Calculated properties

Q: What does r2SCAN+rVV10 give for La₄GaTeSe₂ (P2/m, No. 10)?
A: The interband ε2 (3 eV) is 4.0 and the interband ε2 (5 eV) is 7.7.